## GeIrTe [P21], 193Ir Mössbauer spectrum
r²SCAN results
mean isomer shift against Ir metal: -0.30 mm/s

## orthorhombic Er3Ir3Ga8 [Immm], Ir-193 Mossbauer data
r²SCAN results
mean isomer shift against Ir metal: -0.22 mm/s

## Ca2Ir2InGa3 [Cm], 193Ir Mössbauer spectrum
r²SCAN results
mean isomer shift against Ir metal: 0.70 mm/s

## BaIr2Zn [R3m], 193Ir Mössbauer spectrum
r²SCAN results
mean isomer shift against Ir metal: 1.25 mm/s

## MgZr4Ir5 [P4/mmm], 193Ir Mössbauer spectrum
r²SCAN results
mean isomer shift against Ir metal: 1.22 mm/s

## Mg6Ir3Zn [C2/m], 193Ir Mössbauer spectrum
r²SCAN results
mean isomer shift against Ir metal: 1.28 mm/s

## cubic Mg4Ir7Ge6 [Im-3m], Ir-193 Mossbauer data
r²SCAN results
mean isomer shift against Ir metal: -0.41 mm/s